DFT results

formula; space group; case; functional; remark; result
Zn3BeS4; I-42m; (001) surface, ending in half a plane of Zn over 2 S, from the bulk band edges; DFT (r2SCAN); -; surface electron affinity (EA) 2.4 eV
Cr4N; Cmmm; -; TPSS; -; DOS near E_F (about ±0.2 eV) 1.107 states/eV per atom
Cu2CaKCl6; No. 2; -; r2SCAN+U+rVV10; -; "volume magnetization μ_0M 0.043 T; spin polarisation P(E_F) -100 %"
Hf2Zr3In; P4/mmm; -; DFT-PBEsol; -; "lowest zone-center optical phonon frequency (negative if imaginary) 54.43 1/cm; phonon-induced electrical resistivity parallel to the basal plane at room temperature 49.31 μΩ-cm; phonon-limited resistivity along the c axis at room temperature 76.11 μΩ-cm; λ_e-ph 0.927; electron mean free path at room temperature 2.382 nm"
Y5S6; No. 12; -; DFT (r2SCAN); -; "bare conduction-electron plasma energy E_p 4.38 eV; lowest principal unscreened plasma frequency 3.90 eV; lowest-energy plasmon 2.18 eV; transparency window width above the plasmon energy 1.17 eV; plasmonic quality factor −ε_1/ε_2 at 633 nm 1.1; solar absorptance of an opaque sample 48 %"
SnTaHf; No. 139; -; DFT (r2SCAN); -; enthalpy of formation -0.3 eV atom⁻¹
TiRh; P4/mmm; (101) surface; DFT (r2SCAN); -; surface energy 1.8 J/m²
ordered Hf0.5Zr0.5PdCuAl; No. 115; -; DFT (r2SCAN); metallic, and in good metals electrons carry most of the heat; "electron thermal conductivity k_e at room temperature (WF law) 20 W/mK; B/G 3.93; longitudinal wave speed c_L 4.86 km/s; shear sound velocity 2.12 km/s; average speed of sound 2.39 km/s; Debye characteristic temperature 284 K; glass limit of κ_lat 0.81 W/mK"
Rb3TlCe3S8; R-3m; -; r2SCAN+rVV10; -; "volume magnetization μ_0M 0.048 T; spin polarisation P(E_F) 95 %"
InMg4Ba2Si3; No. 115; -; DFT (r2SCAN); -; "EFG V_zz (Ba) 4.97 ×10²¹ V/m²; (V_xx − V_yy)/V_zz at the Ba site 0.55; absolute value of the nuclear quadrupole coupling constant of barium 28.4 MHz; highest nuclear quadrupole resonance frequency of barium 14.9 MHz; EFG V_zz (In) -23.3 ×10²¹ V/m²; (V_xx − V_yy)/V_zz at the In site 0.00"
Ag2VO2(PO4); C2/m; -; DFT (r2SCAN); -; "electron effective mass along b 1.9 mₑ; a-axis electron effective mass 25 mₑ"
PdCo8Ge8Te7; No. 1; -; DFT (r2SCAN); -; incompressibility 112 GPa